1. Cu2GeS3 (copper germanium sulphide) (space group Imm2, orthorhombic), calculated at 300 K: r²SCAN a-axis phonon thermal conductivity κ_ph 7.6 W/mK, LTC along the b-axis 7.2 W/mK, lattice thermal conductivity κ_l in the c direction 6.4 W/mK; vs experiment: Cu2GeS3 (high-temperature modification, F-43m): thermal conductivity 1.2 W/(m K) (sample with excess S), thermal conductivity 1.2 W/(m K) (sample with excess chalcogen)
2. BaSiN2 (space group Cmce), at 600 K: r²SCAN a-axis phonon thermal conductivity κ_ph 5.4 W/mK, LTC along the b-axis 2.0 W/mK, lattice thermal conductivity κ_l in the c direction 5.0 W/mK
3. FeIn2TeO8 (space group Cmmm, orthorhombic), calculated at 600 K: r2SCAN+U lattice thermal conductivity 5.4 W/mK, lattice contribution to thermal conductivity in the isotopically pure limit 5.4 W/mK, phonon thermal conductivity for a grain size of 100 nm 4.5 W/mK, lattice heat diffusivity 1.6 mm²/s, C_V per unit volume 3.25 MJ/(m³ K), specific-heat-weighted anharmonic phonon linewidth in percent of frequency 4.6
4. Ba3Hf2O7 (space group I4/mmm, tetragonal), calculated at 600 K: r²SCAN a-axis phonon thermal conductivity κ_ph 2.6 W/mK, LTC along the b-axis 2.6 W/mK, lattice thermal conductivity κ_l in the c direction 1.6 W/mK
5. monoclinic zirconium(IV) oxide, calculated at 600 K: r²SCAN a-axis phonon thermal conductivity κ_ph 4.9 W/mK, LTC along the b-axis 6.0 W/mK, lattice thermal conductivity κ_l in the c direction 4.6 W/mK
6. CoGa2Se4 (space group I-4), at 300 K: r²SCAN lattice thermal conductivity 9.7 W/mK, lattice contribution to thermal conductivity in the isotopically pure limit 10 W/mK, phonon thermal conductivity for a grain size of 100 nm 4.7 W/mK, lattice heat diffusivity 6.0 mm²/s, C_V per unit volume 1.63 MJ/(m³ K), specific-heat-weighted anharmonic phonon linewidth in percent of frequency 0.60
7. Cu2CdSiSe2S2 (space group C2, monoclinic), calculated at 300 K: r²SCAN a-axis phonon thermal conductivity κ_ph 3.0 W/mK, LTC along the b-axis 3.3 W/mK, lattice thermal conductivity κ_l in the c direction 3.5 W/mK
8. Sr3In2As4 (space group C2/c, monoclinic), calculated at 300 K: r2SCAN+rVV10 lattice thermal conductivity 1.1 W/mK, lattice contribution to thermal conductivity in the isotopically pure limit 1.1 W/mK, phonon thermal conductivity for a grain size of 100 nm 0.85 W/mK, lattice heat diffusivity 0.78 mm²/s, C_V per unit volume 1.38 MJ/(m³ K), specific-heat-weighted anharmonic phonon linewidth in percent of frequency 2.7